Computed values

r²SCAN+rVV10 predicts that Mo2Re2S3Te5 (P3m1, #156) (remark: doubtful) has a volume of the conventional unit cell of 270.9 Å³ and a number of atoms in the cell of 12. PBE+U gives Gd3Hg6Ge5 (Pmmn, #59) a volume of the conventional unit cell (Z = 2) of 658.3 Å³. DFT (r2SCAN) gives SrAgGe2 (Pnma) a volume of the conventional unit cell of 369.1 Å³ and a number of atoms in the cell of 16. SevenNet-l3i5 (machine-learned potential) predicts that BaVS3 (P63/mmc) has a volume of the conventional unit cell of 224.2 Å³ and a number of atoms in the cell of 10. vdW-DF-C09 predicts that Sr2HfPtO6 (Fm-3m, #225) has a volume of the conventional unit cell of 517.3 Å³ and a number of formula units Z of 4. HISS predicts that Ba3EuTi4O10 (I4/mmm, #139) has a volume of the conventional unit cell of 501.5 Å³, a number of formula units Z of 2 and a volume per atom of 13.93 Å³. DFT (PBEsol) predicts that Ga2YAl2N5 (Cm, #8) has a volume of the conventional unit cell (Z = 2) of 198.5 Å³. DFT (r2SCAN) gives LuPdSi (P6_3/mmc, #194) a volume of the conventional unit cell (Z = 2) of 109.3 Å³. rMS-RPBEl gives KNaTeBr2Cl4 (C2, #5) a volume of the conventional unit cell of 684.1 Å³ and a number of formula units Z of 2. DFT (r2SCAN) predicts that TiHf2NbO8 (C222) has a volume of the conventional unit cell of 319.5 Å³ and a number of atoms in the cell of 24. rVV10 gives WSn2S2Se4 (P3m1, #156) a volume of the conventional unit cell of 217.4 Å³ and a number of atoms in the cell of 9. DFT (PBEsol) gives ZnGeN2 (I-42d) a volume of the conventional unit cell of 180.6 Å³ and a number of formula units Z of 4. DFT (r2SCAN) gives NiGeP3 (Cc, #9) a volume of the conventional unit cell of 319.8 Å³ and a number of formula units Z of 4. MACE-MPA-0 (machine-learned potential) predicts that Cu2HgAl2S5 (Cm, #8) has a volume of the conventional unit cell of 406.3 Å³, a number of formula units Z of 2 and a volume per atom of 20.31 Å³. r²SCAN+rVV10 predicts that HgCd2S3 (Cmc2_1, #36) has a volume of the conventional unit cell (Z = 4) of 605.5 Å³. DFT (PBE) predicts that HfBeB (P-6m2, #187) has a volume of the conventional unit cell of 33.93 Å³, a number of atoms in the cell of 3 and a volume per atom of 11.31 Å³. r²SCAN+rVV10 predicts that Na3SbTe4 (I-43m) has a volume of the conventional unit cell (Z = 2) of 508.6 Å³. DFT (r2SCAN) predicts that La2B8O15 (P2/c, #13) has a volume of the conventional unit cell (50 atoms) of 434.5 Å³ and a volume per atom of 8.690 Å³. hybrid DFT (HSE06) gives RbCsHg2As2 (P-3m1, #164) a volume of the conventional unit cell of 205.2 Å³, a number of formula units Z of 1 and a volume per atom of 34.19 Å³. PET-OMAD-S+D3(BJ) (machine-learned potential) gives TlGaSeTe (R3m) a volume of the conventional unit cell (hexagonal axes) of 672.2 Å³, a number of formula units Z of 6 and a volume per atom of 28.01 Å³. hybrid DFT (HSE06) predicts that IrGe2 (Pnnm, #58) has a volume of the conventional unit cell (Z = 2) of 101.8 Å³. DFT (r2SCAN) gives CdSb2 (P4_32_12, #96) a volume of the conventional unit cell of 864.0 Å³ and a number of formula units Z of 8. DFT (PBE) gives PtNiAl3 (P3m1) a volume of the conventional unit cell of 75.75 Å³ and a number of atoms in the cell of 5. SevenNet-l3i5 (machine-learned potential) predicts that SnSi3O8 (C2/m, #12) has a volume of the conventional unit cell of 216.3 Å³ and a number of formula units Z of 2.